First-principles data

| Compound | Space group | System | Functional | Remark | Electronic specific-heat coefficient γ [mJ/(mol K²)] |
|---|---|---|---|---|---|
| Cr2AlB2 | Cmmm | - | PBEsol+DMFT | - | 6.710 |
| trigonal La-Sc-Ni-Al compound LaScNi2Al2 | P-3m1 | - | PBEsol+DMFT | - | 16.836 |
| tetragonal titanium phosphide Ti4P5 | I4/m | - | PBEsol+DMFT | - | 8.145 |
| hexagonal Li-Ni compound Li5Ni | P-62m | - | PBEsol+DMFT | - | 6.258 |
| tetragonal Nb-Co compound Nb5Co | P4/mmm | - | PBEsol+DMFT | - | 17.328 |
| Ir5Pd | Pm | at 4 GPa | PBEsol+DMFT | - | 17.892 |
| cubic Mo-Ga compound MoGa6 | Fm-3m | - | PBEsol+DMFT | - | 16.590 |
| tetragonal Co-Ru-Au compound CoRuAu2 | I-4m2 | - | PBEsol+DMFT | - | 166.60 |
| cobalt aluminum silicide Co2AlSi | - | (110)-oriented film, film thickness ~8 Å, plane indexed on the ordered lattice | PBEsol+DMFT | - | 14.084 |
| hexagonal tantalum vanadium nitride Ta2V3N5 | P-6m2 | - | PBEsol+DMFT | - | 2.00 |
| monoclinic cobalt iridium silicide CoIr2Si4 | C2/m | lattice fixed to that of CoIr2Ge4 | PBEsol+DMFT | - | 11.774 |
| RuF2I2 | Cmmm | - | PBEsol+DMFT | not the ground state | 17.790 |